Computed values

With r2SCAN+U, we obtain for Al1 O4 W1 in No. 12 a volume of the conventional unit cell (24 atoms) of 237.8 Å³ and a volume per atom of 9.910 Å³.
With r2SCAN, we obtain for Au2 Sn1 Sr5 in No. 140 a volume of the conventional unit cell of 1111 Å³ and a number of formula units Z of 4.
Calculations on Al4 Au1 Li1 in No. 66 with PBEsol yield a volume of the conventional unit cell (24 atoms) of 385.4 Å³.
Calculations on Fe2InSnO6 in P1 with r2SCAN+U yield a volume of the conventional unit cell of 115.0 Å³ and a number of formula units Z of 1.
With SevenNet-l3i5 (machine-learned potential), we obtain for Cr2 Mo1 Si6 in No. 21 a volume of the conventional unit cell of 225.2 Å³ and a number of formula units Z of 2.
Calculations on Cd3 P3 Pr1 in No. 194 with r2SCAN yield a volume of the conventional unit cell (14 atoms) of 338.1 Å³.
With AM05, we obtain for half-Heusler ScNiSb a volume of the conventional unit cell of 219.8 Å³ and a number of atoms in the cell of 12.
With AM05, we obtain for cubic antiperovskite Sr$_{3}$PbO a volume of the conventional unit cell (Z = 1) of 136.2 Å³.
With r2SCAN, we obtain for Pd6 Sc4 Ti1 V1 in No. 12 (remark: doubtful) a volume of the conventional unit cell of 409.8 Å³ and a number of atoms in the cell of 24.
With MACE-MPA-0 (machine-learned potential), we obtain for rutile-type IrO$_{2}$ a volume of the conventional unit cell of 66.66 Å³ and a number of atoms in the cell of 6.
With r2SCAN, we obtain for As4 Mg2 Si1 Sn1 in No. 82 a volume of the conventional unit cell of 407.6 Å³ and a number of formula units Z of 2.
With r2SCAN+rVV10, we obtain for Pd3 Pt2 Si4 in No. 156 a volume of the conventional unit cell of 143.6 Å³ and a number of formula units Z of 1.